DFT results

Q: What does r²SCAN give for CrVO4-type InPO<sub>4</sub>?
A: The unit cell volume is 291.8 Å³ and the number of formula units Z is 4.

Task: estimate the r²SCAN result for CaZnSi (space group P63/mmc).
Answer: unit cell volume 255.7 Å³, number of atoms in the cell 12 and volume per atom 21.31 Å³

Task: estimate the r2SCAN+D3(BJ) result for Rb<sub>2</sub>LuScS<sub>4</sub> (space group P-3m1).
Answer: unit cell volume 197.9 Å³, number of formula units Z 1 and volume per atom 24.74 Å³

Q: What does r2SCAN+D3(BJ) give for Ti<sub>3</sub>STe<sub>5</sub> (space group P3m1)?
A: The unit cell volume (Z = 1) is 232.6 Å³.

Q: What does r²SCAN give for TiWMn<sub>4</sub> (space group P-3m1)?
A: The unit cell volume is 146.9 Å³ and the number of formula units Z is 2.

Task: estimate the rev-vdW-DF2 result for Sr<sub>3</sub>PbS<sub>4</sub> (space group Pmmm).
Answer: unit cell volume (Z = 1) 216.1 Å³

Q: What does GGA-PBEsol give for CaMgMo2O8 (space group P422)?
A: The unit cell volume is 138.7 Å³ and the number of formula units Z is 1.

Task: estimate the r2SCAN+rVV10 result for GdPt<sub>2</sub>Si<sub>2</sub> (space group P4/nmm).
Answer: unit cell volume 171.7 Å³, number of formula units Z 2 and volume per atom 17.17 Å³